DFT results

Task: estimate the the study of a defect (r2SCAN+rVV10, against HSE06's band edges, with one trapped carrier's self-interaction removed) result for a Be-for-B substitution (Be_B) in BPSe2S2 in P-4, No. 81.
Answer: defect's formation energy in mid-gap, under the growth that favours it 0.31 eV

Q: What does the study of a defect (r2SCAN+rVV10, against HSE06's band edges) give for the H interstitial (H_i) in lead thorium selenide (PbThSe3) in Pnma, No. 62?
A: The defect's formation energy in mid-gap, under the growth that favours it is 1.19 eV.

Q: What does the study of a defect (r2SCAN+rVV10, against HSE06's band edges) give for the H interstitial (H_i) in potassium lutetium cadmium telluride (KLuCdTe3) in Cmcm, No. 63?
A: The defect's formation energy in mid-gap, under the growth that favours it is 1.79 eV and the formation energy of interstitial H⁺ at the valence-band top is 1.12 eV.

Q: What does the study of a defect (r2SCAN+rVV10, against HSE06's band edges) give for the H interstitial (H_i) in spinel magnesium indium sulfide?
A: The defect's formation energy in mid-gap, under the growth that favours it is 1.10 eV.

Task: estimate the the study of a defect (r2SCAN+rVV10, against HSE06's band edges) result for the H interstitial (H_i) in ordered Rb0.25K0.75Se in C2, No. 5.
Answer: defect's formation energy in mid-gap, under the growth that favours it 0.78 eV

Task: estimate the the study of a defect (r2SCAN+rVV10, against HSE06's band edges) result for the H interstitial (H_i) in lead copper bromide (PbCuBr3) in Cmcm, No. 63.
Answer: defect's formation energy in mid-gap, under the growth that favours it 1.66 eV

Task: estimate the the study of a defect (r2SCAN+rVV10, against HSE06's band edges) result for the H interstitial (H_i) in potassium lutetium tin oxide (KLuSnO4) in Pnma, No. 62.
Answer: defect's formation energy in mid-gap, under the growth that favours it 0.12 eV

Task: estimate the the study of a defect (r2SCAN+rVV10, against HSE06's band edges) result for Ag vacancy in LuAgTe2 in P-421m.
Answer: defect's formation energy in mid-gap, under the growth that favours it -0.10 eV